Computed values

We ran r²SCAN+rVV10 on Pb<sub>2</sub>OSe (space group #11) and found that its unit cell volume is 194.4 Å³ and its number of atoms in the cell is 8.
When Hg<sub>6</sub>SSe<sub>5</sub> (space group #156) is calculated with r2SCAN meta-GGA, the unit cell volume (Z = 1) is 347.8 Å³.
We ran r2SCAN meta-GGA on K2CdHgSb2 (space group P-6m2) and found that its unit cell volume (6 atoms) is 207.8 Å³.
We ran r2SCAN meta-GGA on CrB-type YSi and found that its unit cell volume (Z = 4) is 173.9 Å³ and its volume per atom is 21.73 Å³.
We ran r2SCAN meta-GGA on Nb2O5 (space group C2/m) and found that its unit cell volume (14 atoms) is 243.2 Å³ and its volume per atom is 17.37 Å³.
We ran r2SCAN meta-GGA on RbKAuBi (space group #40) and found that its unit cell volume is 604.0 Å³ and its number of atoms in the cell is 16.
We ran rev-vdW-DF2 on CdHg<sub>2</sub>SnTe<sub>4</sub> (space group #82) and found that its unit cell volume is 632.4 Å³, its number of formula units Z is 2 and its volume per atom is 39.52 Å³.
When La<sub>2</sub>Mg (space group #139) is calculated with r2SCAN meta-GGA, the unit cell volume (Z = 2) is 203.5 Å³.
When CaPdSnGe (space group #160) is calculated with vdW-DF2, the unit cell volume (hexagonal axes) is 312.6 Å³ and the number of atoms in the cell is 12.
When LaOH (space group #70) is calculated with DFT (PBE), the unit cell volume is 843.0 Å³ and the number of formula units Z is 16.
When SnGe<sub>2</sub>Si (space group #122) is calculated with r2SCAN meta-GGA, the unit cell volume is 394.4 Å³ and the number of formula units Z is 4.
When Ba<sub>2</sub>Ge (space group #62) is calculated with r2SCAN meta-GGA, the unit cell volume (12 atoms) is 468.5 Å³.
We ran PET-OMAD-S+D3(BJ) (machine-learned potential) on In2AlGa5Te4S4 (space group Cm) and found that its unit cell volume is 790.5 Å³ and its number of atoms in the cell is 32.
When Sn2SSe (space group I41/amd) is calculated with PET-MAD-S 1.6 (machine-learned potential), the unit cell volume is 417.7 Å³ and the number of formula units Z is 4.
When BaSr<sub>3</sub>Zn<sub>2</sub> (space group #12) is calculated with DFT (PBEsol), the unit cell volume is 951.1 Å³ and the number of formula units Z is 4.
We ran HSE06+D3 on AlPSeS3 (space group P-4) and found that its unit cell volume (Z = 4) is 527.8 Å³ and its volume per atom is 21.99 Å³.